First-principles data

Within PET-MAD-S 1.6 (machine-learned potential), Cs$_2$MgPbCl$_6$ in Fm-3m, no. 225 is found to have an incompressibility of 30 GPa.
Within r2SCAN, cubic In$_2$Ge$_2$O$_7$ is found to have an incompressibility of 229 GPa.
LiSc$_2$TaO$_6$ in R3, no. 146 was studied in PBEsol, where its incompressibility equals 115 GPa.
Ga$_8$N$_7$Sb in I-42m, no. 121 was studied in PET-OMat-S (machine-learned potential), where its incompressibility equals 132 GPa.
AlB$_4$As$_5$ in R3m, no. 160 was studied in PBEsol, where its incompressibility equals 114 GPa.
Within r2SCAN+rVV10, Bi$_3$SbS$_6$ in P2$_1$/m, no. 11 is found to have an incompressibility of 34 GPa.
Sc$_4$Ir$_5$Zn in P4/mmm, no. 123 was studied in r2SCAN, where its incompressibility equals 188 GPa.
LiMgPdSn-type CrFeCoGe was studied in MACE-MPA-0 (machine-learned potential), where its incompressibility equals 182 GPa.
BaHf(AsO$_4$)$_2$ in P-3, no. 147 was studied in r2SCAN, where its incompressibility equals 36 GPa.
ordered Mg$_{0.5}$Cd$_{0.5}$Te in Amm2, no. 38 was studied in r2SCAN+rVV10, where its incompressibility equals 24 GPa.
Ni$_5$Pd$_7$ in C2/m, no. 12 was studied in r2SCAN, where its incompressibility equals 178 GPa.
Within r2SCAN+U, AgMgCo$_2$F$_8$ in Amm2, no. 38 is found to have an incompressibility of 106 GPa.